DFT results

WC predicts that tetragonal TaBiO4 [#88] has a cell volume of 321.5 Å³ and a number of formula units Z of 4.

DFT (r2SCAN) gives tetragonal NbRuSr2O6 [#98] a volume of the unit cell (Z = 8) of 1010 Å³ and a volume per atom of 12.62 Å³.

DFT (r2SCAN) gives Zr3Co2Sn3 [P-62m] a cell volume V of 152.0 Å³, a number of formula units Z of 1 and a volume per atom of 19.00 Å³.

DFT-PBE predicts that hexagonal Ir2ReLi [#187] has a cell volume V (4 atoms) of 57.68 Å³.

hybrid DFT (HSE06) predicts that orthorhombic ordered PbSnSe0.5Te1.5 [#65] has a unit cell volume (16 atoms) of 518.7 Å³ and a volume per atom of 32.42 Å³.

WC predicts that monoclinic CO2 [#5] has a conventional cell volume (Z = 8) of 220.3 Å³ and a volume per atom of 9.178 Å³.

DFT-PBEsol predicts that Ba2PbAs2 [Cmc21] has a unit cell volume (Z = 4) of 655.4 Å³ and a volume per atom of 32.77 Å³.

PET-OMAD-S+D3(BJ) (machine-learned potential) predicts that orthorhombic ordered Cd0.75Zn0.25Te0.25Se0.75 [#38] has a cell volume V (16 atoms) of 434.1 Å³.

DFT-PBEsol gives B2 YRh [Pm-3m] a cell volume V of 38.84 Å³, a number of formula units Z of 1 and a volume per atom of 19.42 Å³.

r²SCAN+rVV10 gives monoclinic SnGeS2 [#6] a conventional cell volume of 92.88 Å³ and a number of formula units Z of 1.

DFT (r2SCAN) gives rhombohedral Cd3HgTeSe3 [#160] a unit cell volume (hexagonal axes) of 734.2 Å³ and a number of formula units Z of 3.

DFT-PBEsol gives orthorhombic ordered KNa0.25Li0.75S0.5Se0.5 [#42] a volume of the conventional unit cell (48 atoms) of 1131 Å³ and a volume per atom of 23.55 Å³.

DFT-PBE predicts that tetragonal TaFeBa2O6 [#123] (remark: not the ground state) has a volume of the conventional unit cell of 137.6 Å³, a number of formula units Z of 1 and a volume per atom of 13.76 Å³.

PET-OMat-S (machine-learned potential) predicts that hexagonal Mn3N [#187] has a cell volume V (4 atoms) of 37.09 Å³.

DFT (r2SCAN) gives tetragonal SnTe3 [#129] a unit cell volume of 258.6 Å³ and a number of formula units Z of 2.

hybrid DFT (HSE06) gives monoclinic BiInS4 [#13] a cell volume (12 atoms) of 295.9 Å³.

DFT-PBEsol gives monoclinic ordered Ba0.5Sr0.5F [#12] a unit cell volume of 219.6 Å³, a number of atoms in the cell of 8 and a volume per atom of 27.45 Å³.

DFT (r2SCAN) gives triclinic Ga2ZnTeS3 [#1] a conventional cell volume of 164.6 Å³, a number of formula units Z of 1 and a volume per atom of 23.51 Å³.

DFT (r2SCAN) predicts that Ni has a unit cell volume (4 atoms) of 42.04 Å³ and a volume per atom of 10.51 Å³.

HSEsol gives rock-salt CaO [Fm-3m] a unit cell volume of 107.4 Å³ and a number of formula units Z of 4.

PET-OMAD-S (machine-learned potential) gives tetragonal TiTa3C4 [#139] a volume of the unit cell (Z = 2) of 171.0 Å³.

r²SCAN+rVV10 predicts that orthorhombic Cd4Se3S [#31] has a unit cell volume of 440.3 Å³ and a number of formula units Z of 2.

DFT (r2SCAN) predicts that K3BP2 [P4/mbm] has a volume of the conventional unit cell (12 atoms) of 364.0 Å³.

MACE-MPA-0 (machine-learned potential) predicts that trigonal Na3BrI2 [#164] has a conventional cell volume of 194.6 Å³ and a number of atoms in the cell of 6.